Computed values

PBEsol run on tetragonal indium gallium arsenide (In4GaAs5) (I-4), (100) face, film 4.7 angstroms in thickness finished: work function φ = 4.33 eV
r²SCAN run on tetragonal KV2S2O (P4/mmm) finished: electronic density of states near the Fermi level (within about 0.4 eV) = 0.294 states/eV per atom, largest on-site spin moment = 1.708 μB
RPA+ on r²SCAN's orbitals run on tin oxide (SnO2), Ti–vacancy pair moving on the Sn sublattice, rutile, net charge -4 (remark: this method missed its lab check) finished: E_m along [0 0 1] = 3.30 eV
r²SCAN+rVV10 run on rhombohedral potassium palladium telluride (KPd2Te3) (R-3m) finished: Te 5p PDOS per atom integrated over occupied states = 4.3, centre of gravity of the occupied Te 5p states with respect to the top of the valence band = -2.76 eV
PBEsol run on rhombohedral Sn5S2Te3 (R-3m) finished: mean atomic volume = 27.9 Å³ per atom
r²SCAN run on orthorhombic Na5WO4N (Cmc21) finished: incompressibility = 64 GPa
r²SCAN run on Ti3Ni7 (C2/m) finished: mean atomic volume = 11.8 Å³ per atom
r²SCAN+rVV10 run on Ge4As2S (R-3m) finished: shear modulus = 47 GPa, elastic modulus = 114 GPa
r²SCAN run on pyrochlore Cd2Sb2O7, temperature: 600 K finished: 100 × F_cubic/F_harmonic at classical thermal displacements = 19, percentage share of four-phonon interactions in the scattering of heat-conducting phonons = 20, percentage contribution of tunneling to thermal conductivity = 21
r²SCAN+rVV10 run on ZrB12(111) (Fm-3m) with a RuO2(101) (P42/mnm) overlayer finished: W_sep = 3.95 J/m², minimum distance across the interface d_min = 1.45 Å
r²SCAN+U run on tetragonal strontium vanadium oxide (SrV4O9) (P4/n), temperature: 300 K finished: median heat-carrier speed in the most thermally conductive direction = 2.7 km s⁻¹, median phonon lifetime (heat-carrying modes, κ_max direction) = 16 ps
PBEsol run on orthorhombic gold germanide (AuGe4) (Ccce), (010) in-plane biaxial strain of -1.2% finished: electronic density of states near the Fermi level (within about 0.2 eV) = 0.392 states/eV per atom, strain-induced change in total energy = 2.386 meV/atom, mean in-plane normal stress in the tension-positive convention = -1.510 GPa
r²SCAN run on monoclinic rubidium promethium fluoride (Rb3PmF6) (P21/c) finished: electron band mass = 0.54 mₑ
r²SCAN+rVV10 run on tetragonal Ba-Pd-Bi compound Ba2PdBi5 (I4mm) finished: ε″ (interband, 0.5 eV) = 63, ε″ (interband, 0.75 eV) = 61, ε″ (interband, 1 eV) = 42, ε″ (interband, 1.25 eV) = 27, ε″ (interband, 1.5 eV) = 19, ε″ (interband, 2 eV) = 14
r²SCAN run on triclinic La-Y-Co compound La2Y3Co (P-1) finished: lanthanum 5d density of states at the Fermi energy per eV per lanthanum atom = 0.96, lanthanum 4f density of states at the Fermi energy per eV per lanthanum atom = 0.098, yttrium 4d density of states at the Fermi energy per eV per yttrium atom = 0.72, cobalt 3d density of states at the Fermi energy per eV per cobalt atom = 0.42
r²SCAN+rVV10 run on MgAl2Se4(0001) (R-3m) with a LaAlO3(0001) (R-3c) overlayer finished: W_sep = 0.29 J/m², minimum distance across the interface d_min = 3.17 Å, interfacial dipole energy = -0.14 eV
r²SCAN run on orthorhombic Nb-Ir-Ga compound Nb2IrGa (Pmmm) finished: resistivity–mean free path product along the worst axis = 12.8 ×10⁻¹⁶ Ω m²
r²SCAN run on tetragonal lanthanum cobalt antimonide (LaCoSb2) (P4/nmm), (101) face, Sb-terminated, with CoSb beneath finished: work function φ = 4.28 eV
r²SCAN run on orthorhombic Fe-Cu compound Fe3Cu (Cmmm) finished: net magnetization = 2.01 T, degree of spin polarisation at the Fermi energy = -39 %
r²SCAN + SOC run on tetragonal zinc indium aluminum selenide (ZnInAlSe4) (I-4) finished: intrinsic conductivity normalised by the relaxation time τ at 900 K = 7.2e-05 ×10¹⁸ per Ω m s
r²SCAN run on CGe4Si (P3m1) finished: volumetric mass density = 4.881 g/cc, avg. NN distance r_NN = 2.208 Å, a-axis length = 3.750 Å, unit-cell edge length c = 9.236 Å, mean distance d_avg of the 4 nearest atoms from the C site = 2.180 Å
r²SCAN+U run on monoclinic Co3(AsO4)2 (P21/c) finished: separation of the two highest valence bands in the VBM spin channel = 0.00 eV
r²SCAN run on Mg6Rh2Ag (P-3m1) finished: mean atoms-in-molecules (AIM) charge on Mg = 1.48 e, mean atoms-in-molecules (AIM) charge on Rh = -3.66 e, mean atoms-in-molecules (AIM) charge on Ag = -1.54 e
r²SCAN+rVV10 run on trigonal Mo2SSe2Te (P3m1), (0001) in-plane biaxial strain of +2% finished: a-axis length = 3.395 Å, unit-cell edge length c = 13.05 Å, volumetric mass density = 6.492 g/cc, avg. NN distance r_NN = 2.542 Å, minimum distance from Se to its nearest neighbors = 2.539 Å, longest Se bond length in the first coordination shell = 2.561 Å
MS1 run on FeCuC5N6O (I4mm), -0.8% biaxial strain in the (110) plane finished: net magnetization = 0.07 μB/atom
r²SCAN+rVV10 with HSE06 band edges run on Au(111) (Fm-3m)/Si3Ge(210) (P-4m2) [diamond structure (310)], lattice match 2 (remark: this method failed a lab check: a barrier's change between two metals on one substrate) finished: n-type SBH = 0.604 eV, p-type SBH = 0.221 eV
r²SCAN+rVV10 shifted to the HSE06 gap run on cubic lithium indium bromide (Li5InBr8) (F-43m) finished: direct contribution to the absorption coefficient at 589 nm = 0.00 per μm, ideal solar cell efficiency for a 0.5 μm thick absorber with direct absorption only = 4.3 %
r²SCAN run on tetragonal lithium mercury gallium sulfide (LiHg2GaS4) (I-42m) finished: conduction-band effective mass parallel to the ab plane = 0.18 mₑ, m_e*[001] = 0.21 mₑ
r²SCAN run on trigonal tantalum nickel phosphide (TaNiP8) (P-31c) finished: elastic modulus c11 = 267 GPa, elastic modulus c12 = 72.8 GPa, elastic modulus c13 = 68.8 GPa, elastic modulus c33 = 286 GPa, elastic modulus c44 = 99.3 GPa, elastic modulus c15 = 17.8 GPa
r²SCAN run on Sc6In3Al (P21/m) finished: mean atomic volume = 22.2 Å³ per atom
r²SCAN+rVV10 run on PtAgBi6 (R-3) finished: mean atomic volume = 28.3 Å³ per atom
r²SCAN+rVV10 run on R-3m Ba2NF(10-14) on Pnma PbBi2S4(001) finished: W_sep = 0.89 J/m², minimum distance across the interface d_min = 2.15 Å